Simulation summary

Calculations on orthorhombic Y<sub>3</sub>GeO<sub>2</sub> (Immm, No. 71) with DFT-r2SCAN yield a mean Bader charge (Y) of 1.75 e, a mean Bader charge (Ge) of -2.14 e and a mean Bader charge (O) of -1.55 e. With r²SCAN+rVV10, we obtain for rhombohedral RuNa<sub>2</sub>I<sub>6</sub> (R-3, No. 148) a lowest optical phonon at the zone centre (negative if imaginary) of 31.83 cm⁻¹. Calculations on Zr on La's site in LaMg3Bi3 (R-3) with r²SCAN+rVV10 with HSE06 band edges (remark: further charges may be stable) yield a zero phonon line (electron capture at charge +1) of 0.55 eV, a relaxation energy (electron capture at charge +1) of 0.09 eV, an emission peak if radiative (electron capture at charge +1) of 0.46 eV and an emission width at 300 K (electron capture at charge +1) of 0.16 eV. With DFT-r2SCAN, we obtain for orthorhombic Sn<sub>2</sub>PdLa<sub>5</sub> (Pbam, No. 55) a width of hyperbolic range of 0.00 eV and a mean interband ε2 from 800 to 2500 nm of 34. With DFT-r2SCAN, we obtain for orthorhombic GaCu<sub>2</sub>Ni<sub>3</sub> (Cmmm, No. 65) a lattice constant a of 3.684 Å, a lattice constant b of 10.93 Å, a lattice constant c of 3.338 Å, a density of 9.219 g/cm³, a mean distance to the nearest neighbour of 2.460 Å and a shortest distance from Ga to its first shell of neighbours of 2.463 Å. With r²SCAN+rVV10, we obtain for triclinic Mo<sub>3</sub>W<sub>5</sub>V<sub>4</sub>O<sub>34</sub> (P1, No. 1) a net moment of 0.0 μB/atom. With DFT-r2SCAN, we obtain for tetragonal AlPdHf<sub>2</sub> (P4/nmm, No. 129) a width of hyperbolic range of 0.00 eV and a mean interband ε2 from 800 to 2500 nm of 41. Calculations on Si<sub>0.81</sub>Ca<sub>0.19</sub>O<sub>0.301</sub>N<sub>1.006</sub> glass with DFT-r2SCAN (remark: a learned potential made the glass) yield a static dielectric constant of 9.667. With DFT-r2SCAN, we obtain for Heusler VFe<sub>2</sub>Si a highest phonon frequency of 414 cm-1, a mean phonon frequency of 262 cm-1, a Debye temperature of the mean phonon frequency of 503 K, a widest phonon gap of 9 cm-1, a zero point energy of 48.8 meV/atom and an isochoric specific heat at 298 K of 0.455 J/(g K). With HSE06 + SOC, we obtain for conduction electrons in monoclinic BaC<sub>2</sub>S<sub>2</sub>O<sub>6</sub>F<sub>6</sub> (C2/c, No. 15) a Seebeck coefficient at 900 K (doping 1e+18 per cm³) of -758 μV/K, a Seebeck coefficient at 900 K (doping 1e+19 per cm³) of -559 μV/K, a Seebeck coefficient at 900 K (doping 1e+20 per cm³) of -361 μV/K and a Seebeck coefficient at 900 K (doping 1e+21 per cm³) of -162 μV/K. Calculations on Ti2Ir2Sn (P4/mbm) with DFT-r2SCAN yield a permittivity at 633 nm (ε1) of 13 and a permittivity at 633 nm (ε2) of 27. Calculations on monoclinic BaSbF<sub>7</sub> (P2<sub>1</sub>/c, No. 14) with DFT-r2SCAN yield an energy above hull of 67 meV/atom, a cohesive energy of 4.26 eV/atom, a density of 4.69 g/cm³ and a formation energy with spin-orbit coupling of -3.065 eV/atom.